Calculations on Sr3FeSbO7 (I4mm, No. 107) with r2SCAN+U shifted to the HSE06 gap yield a calculated energy difference ΔE (absorption onset minus band gap) of 1.04 eV, a direct absorption edge (α = 10 μm⁻¹) of 4.45 eV, a direct absorption coefficient at 589 nm of 0.00 per μm and an ideal solar conversion efficiency of a 0.5 micron thick PV cell without phonon-assisted absorption of 0.8 %.
Calculations on Ti3Cr2 (R-3m, No. 166) with PBEsol yield a wavenumber of the lowest-lying optical phonon at the Brillouin zone centre (negative if imaginary) of 171.0 cm^-1.
With r2SCAN, we obtain for LaMg2Ga2 (I4/mmm) a zz component of the La electric-field-gradient tensor in its principal axis system of 7.87 ×10²¹ V/m², an EFG asymmetry parameter η at the La site of 0.00, an unsigned quadrupole coupling constant (QCC) of La of 39.2 MHz, a highest pure quadrupole resonance frequency of lanthanum of 8.40 MHz, a zz component of the Mg electric-field-gradient tensor in its principal axis system of -0.82 ×10²¹ V/m² and an EFG asymmetry parameter η at the Mg site of 0.00.
Calculations on CuIn5 (P4/mmm, No. 123) with r2SCAN yield an ω_p of 9.01 eV, an rms Fermi velocity ⟨v_F²⟩^(1/2) of 13.2 ×10⁵ m/s, a product of electrical resistivity ρ and carrier mean free path λ of 8.54 ×10⁻¹⁶ Ω m², a minimum plasma frequency of 8.91 eV, a largest principal plasma frequency of 9.06 eV and an electrical resistivity times electron mean free path (ρ·λ) for transport along the best axis of 8.42 ×10⁻¹⁶ Ω m².
With r2SCAN, we obtain for RbNaZn3O4 (Cm) a theoretical density of 4.97 g cm⁻³, a decomposition energy (negative if stable) of 8 meV/atom and a cohesive energy of 3.53 eV per atom.
With HSE06+D3(BJ), we obtain for SiGe3S4Se4 (P1, No. 1) a calculated band gap of 2.8 eV.
With BEEF-vdW, we obtain for TiCoSi (P4/nmm, No. 129) (at a pressure of 15 GPa) a wavenumber of the lowest-lying optical phonon at the Brillouin zone centre (negative if imaginary) of 177.7 cm^-1.
Calculations on 6H SiC(10-10) contacted by tetragonal CuAl2(101) with r2SCAN+rVV10 with HSE06 band edges (remark: this method failed a lab check: a barrier's change between two metals on one substrate) yield an electron Schottky barrier of 1.63 eV and a hole Schottky barrier of 1.29 eV.
Calculations on NbHTeS (R3m, No. 160) with r2SCAN+rVV10 yield a tellurium 5p band centre (filled states only, valence band top at zero) of -2.60 eV, a number of 3p electrons per sulfur atom in filled states of 4.4 and a sulfur 3p band centre (filled states only, valence band top at zero) of -3.00 eV.
Calculations on FeRh5Ga6 (Immm, No. 71) with r2SCAN yield an E_form of -0.6 eV per atom.
With vdW-DF2, we obtain for Ag2Sb2MnSe6 (C2, No. 5) (C2 ordering, 44% unlike pairs) a magnetic moment per atom of 0.3 μB per atom.
Calculations on Sc2CuAu2ZnAl2 (P-4m2) with r2SCAN yield a zz component of the Al electric-field-gradient tensor in its principal axis system of -0.20 ×10²¹ V/m², an EFG asymmetry parameter η at the Al site of 0.47, an unsigned quadrupole coupling constant (QCC) of Al of 0.694 MHz and a highest pure quadrupole resonance frequency of aluminum of 0.200 MHz.
With r2SCAN+rVV10, we obtain for a two-dimensional (2D) nanosheet of Cu2MoSe4 (I-42m, No. 121) (3-layer-thick film) a cleaving energy of 0.4 J/m2.
With r2SCAN, we obtain for CaMg4Zn2 (Cmmm, No. 65) a d_NN(Zn–Zn) of 2.45 Å, a minimum Mg–Zn interatomic distance of 2.76 Å and a minimum Ca–Zn interatomic distance of 3.30 Å.
With r2SCAN+rVV10, we obtain for Ca6Se5S (C2/m, No. 12) an elastic constant C44 of 45.6 GPa, an elastic constant C55 of 45.6 GPa, an elastic constant C66 of 38.1 GPa, an elastic constant C15 of -10.5 GPa, an elastic constant C25 of 10.5 GPa and an elastic constant C35 of 0.0 GPa.
Calculations on Co3Ge (Fm-3m) with r2SCAN yield a Co 3d contribution to N(E_F) in states per eV per Co atom of 0.84, a Ge 4s contribution to N(E_F) in states per eV per Ge atom of 0.056 and a Ge 4p contribution to N(E_F) in states per eV per Ge atom of 0.24.
With r2SCAN+rVV10, we obtain for FrRbAg2Te2 (P-3m1, No. 164) a number of 4p electrons per rubidium atom in filled states of 6.0, a rubidium 4p band centre (filled states only, valence band top at zero) of -11.51 eV, a number of 4d electrons per silver atom in filled states of 9.9, a silver 4d band centre (filled states only, valence band top at zero) of -4.23 eV, a number of 5s electrons per tellurium atom in filled states of 1.8 and a tellurium 5s band centre (filled states only, valence band top at zero) of -10.86 eV.
With r2SCAN, we obtain for PtBe2B2 (Aea2, No. 41) a mean atomic volume of 9 Å^3/atom.
Calculations on La2Cu2Ge (C2/m, No. 12) with r2SCAN yield a compression modulus of 58 GPa.
With r2SCAN, we obtain for Co3NiSi8 (Pm-3m) a reflectance trough wavelength of 660 nm and a reflectance at the local minimum of the reflection spectrum of 22 %.
Calculations on LiScSeTe (P3m1, No. 156) with PBEsol yield a static ε_r of 16.
Calculations on the 193Ir Mössbauer effect in Sc4IrGe8 (Pmm2, No. 25) with r2SCAN yield an iridium isomer shift referenced to metallic iridium of 0.32 mm/s.
Calculations on usovite-type Ba2CaCoFe2F14 with r2SCAN+U yield a spin splitting between the valence band edges of 0.78 eV and an energy of the other spin channel's band edge above the conduction band minimum of 1.82 eV.
Calculations on ScVRu2 (Fm-3m, No. 225) with r2SCAN yield a L* (CIELAB colour) of 81, a color coordinate a* of 5, a CIELAB b* of -5 and a metric chroma C*_ab of 7.
Calculations on Y3PdIn2Al3 (P-62m, No. 189) with r2SCAN yield an imaginary part of the interband dielectric function at 0.5 eV of 38, an imaginary part of the interband dielectric function at 0.75 eV of 31, an imaginary part of the interband dielectric function at 1 eV of 21, an imaginary part of the interband dielectric function at 1.25 eV of 23, an imaginary part of the interband dielectric function at 1.5 eV of 28 and an imaginary part of the interband dielectric function at 2 eV of 19.
Calculations on Ni3RuPt (P-1, No. 2) with r2SCAN yield a magnitude of the Ni spin magnetic moment with spin-orbit coupling of 0.75 μ_B, a magnitude of the Ru spin magnetic moment with spin-orbit coupling of 0.87 μ_B, a magnitude of the Pt spin magnetic moment with spin-orbit coupling of 0.25 μ_B and a net spin moment μ_S from a spin-orbit calculation of 3.22 μB per formula unit.
With HSE06 + spin-orbit coupling, we obtain for holes in the valence band of Ba3B6O11F2 (P21, No. 4) (remark: The holes are so heavy that they may hop rather than move in bands, which the calculation assumes) a thermopower at 600 K for a doping level of 1e+18 cm⁻³ of 762 uV/K, a thermopower at 600 K for a doping level of 1e+19 cm⁻³ of 563 uV/K, a thermopower at 600 K for a doping level of 1e+20 cm⁻³ of 364 uV/K and a thermopower at 600 K for a doping level of 1e+21 cm⁻³ of 157 uV/K.
Calculations on Cs2Mg(SeO4)2·6H2O (P21/c, No. 14) with r2SCAN yield an energy separation between the two highest valence bands of 0.00 eV.
With HSE06, we obtain for KGeAs (P63mc, No. 186) a calculated E_g^dir of 0.94 eV and a calculated SOC-corrected band gap of 0.88 eV.
With r2SCAN+U, we obtain for MnTe6O13 (R-3) a calculated E_g^dir of 2.71 eV and a calculated SOC-corrected band gap of 2.64 eV.
With r2SCAN+rVV10, we obtain for I4/mmm Y2BiO2(001) on Fd-3m MgRh2O4(100) (remark: this method failed a lab check: work of separation) a W_sep of 3.63 J/m2.
Calculations on MgIr2O6 (P42/mnm, No. 136) with r2SCAN yield an Ir 5d contribution to N(E_F) in states per eV per Ir atom of 0.49 and an O 2p contribution to N(E_F) in states per eV per O atom of 0.16.